Computed values

crystal & symmetry & method & magnetic moment per formula unit [μB] \\
\hline
Fe2Rb6O5 & Cm & DFT-r2SCAN & 0.00 \\